When AlBAsSb (space group Pmm2) (under biaxial strain of -0.5% in the (001) plane) is calculated with r²SCAN, the min. optical phonon freq. at Γ (imag. as negative) is 86.91 1/cm, the average lattice thermal conductivity at 300 K is 52.64 W/(m K) and the orientation-averaged phonon thermal conductivity at 300 K for isotopically pure material is 54.79 W/(m K).